tetragonal CsKNaLuF$_6$ (space group I-4, #82); SG4; unit-cell volume (20 atoms): 349.9 Å³
cubic CaAg$_2$In (space group Fm-3m, #225); r2SCAN+D3(BJ)-ATM; cell volume V: 337.6 Å³; number of formula units Z: 4
Mg2TaSb3O12 (space group Cmm2); MACE-MPA-0 (machine-learned potential); volume of the unit cell: 419.4 Å³; number of formula units Z: 2
tetragonal Ba$_3$Sr$_3$Sn$_2$S$_2$ (space group P-4m2, #115); GGA-PBE; volume of the conventional unit cell: 400.8 Å³; number of formula units Z: 1
orthorhombic lithium titanyl arsenate (space group Pnma, #62); HSE; volume of the unit cell (32 atoms): 369.9 Å³
tetragonal LiCrF$_4$ (space group I4$_1$md, #109); r2SCAN+U; cell volume (24 atoms): 250.1 Å³; volume per atom: 10.42 Å³
orthorhombic NbVMo$_2$ (space group Imm2, #44); BEEF-vdW; volume of the unit cell: 126.4 Å³; number of formula units Z: 2
orthorhombic WCrO$_4$ (space group Cmmm, #65); SevenNet-l3i5 (machine-learned potential) (remark: not the ground state; doubtful: it relaxed to a cell whose proportions differ from the given one's by over 8%); conventional cell volume (12 atoms): 135.3 Å³
rhombohedral Sc$_2$SbBi (space group R-3m, #166); GGA-PBEsol; volume of the conventional unit cell (hexagonal axes): 303.5 Å³; number of atoms in the cell: 12
K3AgSnS4 (space group No. 4); r²SCAN; unit-cell volume: 527.0 Å³; number of formula units Z: 2
NaCd2InS4 (space group Fmm2); r²SCAN; volume of the conventional unit cell: 831.7 Å³; number of formula units Z: 4
Li2ZnSiSe4 (space group I-4); r2SCANh; unit cell volume (16 atoms): 362.2 Å³; volume per atom: 22.64 Å³
orthorhombic NaSrSb (space group Pnma, #62); r²SCAN; volume of the unit cell: 384.6 Å³; number of atoms in the cell: 12
hexagonal Hf$_6$SeS$_5$ (space group P-62m, #189); GGA-PBEsol; conventional cell volume: 202.1 Å³; number of formula units Z: 1; volume per atom: 16.84 Å³
trigonal ordered Cd$_{0.75}$Mg$_{0.25}$Se$_{0.75}$Te$_{0.25}$ (space group P3m1, #156); r²SCAN; conventional cell volume: 239.5 Å³; number of atoms in the cell: 8; volume per atom: 29.93 Å³
tetragonal RhNi$_3$Al$_4$ (space group P4/mmm, #123); r²SCAN; volume of the unit cell: 97.30 Å³; number of formula units Z: 1